Calculated properties

Within DFT-r2SCAN, LiIn (Fd-3m) is found to have a mass per unit volume of 5.08 g/cc, a cohesive energy E_c of 2.35 eV atom⁻¹ and a density of states at the Fermi level of 0.16 per eV per atom. Experiment gives it a density of 5.158 g/cm³ (single crystal, 293 K).

potassium bisulfide (R3m, rhombohedral) was studied in DFT-PBE, where its mass per unit volume equals 1.65 g/cc, its signed distance to the hull of all other phases (positive above) equals -149 meV per atom and its cohesive energy E_c equals 2.85 eV atom⁻¹. In the lab, KHS (B22, R-3m) shows a density of 1.71 g/cm³.

TlTiZr2 (P4/mmm, tetragonal) was studied in DFT-r2SCAN, where its mass per unit volume equals 8.38 g/cc, its signed distance to the hull of all other phases (positive above) equals 27 meV per atom, its cohesive energy E_c equals 4.65 eV atom⁻¹ and its density of states at the Fermi level equals 0.63 per eV per atom.

Mn2Fe3Co (P4/nmm) was studied in DFT-r2SCAN, where its mass per unit volume equals 7.53 g/cc, its cohesive energy E_c equals 4.26 eV atom⁻¹ and its density of states at the Fermi level equals 0.54 per eV per atom.

selenium(IV) oxide (Pm, monoclinic) was studied in r2SCAN+rVV10, where its mass per unit volume equals 3.70 g/cc and its cohesive energy E_c equals 3.51 eV atom⁻¹. In experiments on SeO2 (downeyite, P42/mbc), the density is 4.15 g/cm³.

ZnK2Rb2Sb2 (R-3m, rhombohedral) was studied in r2SCAN+rVV10, where its mass per unit volume equals 3.02 g/cc and its cohesive energy E_c equals 2.08 eV atom⁻¹.

ReZrBa2O6 (P-6m2, hexagonal) was studied in DFT-r2SCAN, where its mass per unit volume equals 7.27 g/cc, its signed distance to the hull of all other phases (positive above) equals 82 meV per atom and its cohesive energy E_c equals 6.32 eV atom⁻¹.

Within r2SCAN+rVV10, Lu2RaO4 (Fd-3m, cubic) is found to have a mass per unit volume of 8.90 g/cc and a cohesive energy E_c of 6.67 eV atom⁻¹.